Rb2Sc6Te9 in P6_3/mcm, No. 193 / r²SCAN+rVV10 / unit cell volume (34 atoms): 1104 Å³
WMo2O7 in P21/c / r²SCAN+rVV10 / unit cell volume: 450.0 Å³ / number of formula units Z: 4
IBr in Cmcm, No. 63 / r²SCAN+D3(BJ) / unit cell volume: 300.1 Å³ / number of formula units Z: 4
zinc-blende GaN in F-43m / PET-OMat-S (machine-learned potential) / unit cell volume (8 atoms): 94.06 Å³ / volume per atom: 11.76 Å³
Heusler MnCu2In / r²SCAN+rVV10 / unit cell volume: 231.4 Å³ / number of formula units Z: 4
Sm7Ir3O18 in P-1 / r2SCAN meta-GGA / unit cell volume (Z = 2): 779.5 Å³
PrAuSi in P6_3mc, No. 186 / PET-OMat-S (machine-learned potential) (remark: doubtful) / unit cell volume (6 atoms): 136.9 Å³ / volume per atom: 22.82 Å³
NiGeF4 in Pmn2_1, No. 31 / CHGNet 0.3.0 (machine-learned potential) / unit cell volume (12 atoms): 171.3 Å³
Tl2Ba2CaCu2O8 in I4/mmm / revTPSS / unit cell volume: 441.9 Å³ / number of formula units Z: 2
Cd7Te6I2 in P-4m2, No. 115 / r²SCAN+rVV10 / unit cell volume: 539.4 Å³ / number of formula units Z: 1
In2Al3N5 in R-3m / MACE-MPA-0 (machine-learned potential) / unit cell volume (hexagonal axes): 308.2 Å³ / number of formula units Z: 3
LiBiHf2S6 in C2/m / r²SCAN+rVV10 / unit cell volume: 886.0 Å³ / number of atoms in the cell: 40 / volume per atom: 22.15 Å³